MS-PBEl predicts that SrRu2GeP in I4mm has a unit-cell volume (Z = 2) of 185.3 Å³.

DFT (PBEsol) gives Pd2AgSn in Fm-3m a unit cell volume of 261.1 Å³ and a number of formula units Z of 4.

r2SCAN meta-GGA gives MnAl5 in P-62m a volume of the unit cell (6 atoms) of 89.04 Å³.

DFT (PBE) gives Cd2SeTe in P3m1 a unit cell volume of 133.9 Å³ and a number of formula units Z of 1.

r2SCAN+rVV10 gives Ca2LaZn2Si2 in R-3m a unit-cell volume (hexagonal axes, 21 atoms) of 533.8 Å³.

r2SCAN+rVV10 predicts that RbFeCl4 in I-42m has a volume of the unit cell of 383.6 Å³ and a number of formula units Z of 2.

DFT (PBEsol) gives MnCo7 in P4/mmm a unit cell volume (Z = 2) of 166.7 Å³.

r2SCAN meta-GGA gives Pt5Ag in P4/mmm a cell volume V of 93.47 Å³ and a number of atoms in the cell of 6.

r2SCAN+rVV10 gives CsGeSbBr6 in P312 a volume of the unit cell of 359.0 Å³ and a number of formula units Z of 1.

vdW-DF gives Ru2GeSi in P21 a conventional cell volume of 118.3 Å³, a number of atoms in the cell of 8 and a volume per atom of 14.79 Å³.

DFT (PBEsol) predicts that Pb4BiSbBr2 in P-1 has a volume of the unit cell of 523.4 Å³ and a number of formula units Z of 2.

optB88-vdW predicts that SeOF2 in P1 has a unit-cell volume of 65.55 Å³ and a number of formula units Z of 1.

r2SCAN meta-GGA predicts that Sc4Mg5Pd2 in P2/m has a cell volume V (Z = 1) of 243.6 Å³ and a volume per atom of 22.15 Å³.

DFT (PBEsol) predicts that ScZr2Rh4Zn in R-3m has a unit cell volume (hexagonal axes) of 382.5 Å³ and a number of formula units Z of 3.

DFT-LDA predicts that half-Heusler ScNiBi has a unit cell volume of 227.6 Å³, a number of formula units Z of 4 and a volume per atom of 18.97 Å³.

DFT-LDA gives α-TiCl3 in R-3 a cell volume (hexagonal axes) of 490.9 Å³ and a number of atoms in the cell of 24.

r2SCAN+rVV10 gives Ba6BiAs2Br3 in C2/m a conventional cell volume of 949.9 Å³, a number of formula units Z of 2 and a volume per atom of 39.58 Å³.

DFT (PBEsol) predicts that Co in Fd-3m has a conventional cell volume (24 atoms) of 262.5 Å³.

MACE-MPA-0 (machine-learned potential) predicts that Cu2InAl3 in Fmm2 has a volume of the unit cell (24 atoms) of 387.8 Å³ and a volume per atom of 16.16 Å³.

DFT-LDA gives SnSiGe2O8 in P2/m a volume of the conventional unit cell of 112.1 Å³ and a number of formula units Z of 1.

optB88-vdW gives chalcopyrite AgGaSe2 in I-42d a cell volume V (Z = 4) of 409.4 Å³.

r2SCAN+D3(BJ)-ATM gives CdHgZn2Se4 in R3m a volume of the unit cell (hexagonal axes) of 612.8 Å³ and a number of formula units Z of 3.

r2SCAN meta-GGA predicts that RaIrSb in P213 has a cell volume of 364.3 Å³, a number of formula units Z of 4 and a volume per atom of 30.36 Å³.

HSE06 hybrid DFT predicts that BaB2O3F2 in P31m has a cell volume (8 atoms) of 88.08 Å³.

r2SCAN meta-GGA predicts that ScInCrWO8 in P3m1 has a unit cell volume of 205.9 Å³ and a number of formula units Z of 1.

DFT (PBEsol) gives NaLaVO4 in P4/nmm (remark: not the ground state) a unit cell volume of 176.1 Å³, a number of atoms in the cell of 14 and a volume per atom of 12.58 Å³.

PET-OMat-S (machine-learned potential) gives KNaIn2Si2 in P4mm a conventional cell volume (6 atoms) of 166.6 Å³.

HSE06 hybrid DFT predicts that LiNCO in R3m has a volume of the unit cell (hexagonal axes) of 132.6 Å³, a number of formula units Z of 3 and a volume per atom of 11.05 Å³.

rev-vdW-DF2 gives TiSi3C4 in P3m1 a conventional cell volume of 88.68 Å³ and a number of formula units Z of 1.

HSE06 hybrid DFT predicts that La4Ga3AlO12 in P-1 has a unit-cell volume of 230.8 Å³, a number of atoms in the cell of 20 and a volume per atom of 11.54 Å³.

optB86b-vdW gives MgWPd6 in P4/mmm a unit cell volume of 119.9 Å³ and a number of formula units Z of 1.

r2SCAN+SOC predicts that BaAgAu2Zn in I-4m2 has a volume of the conventional unit cell of 235.3 Å³ and a number of formula units Z of 2.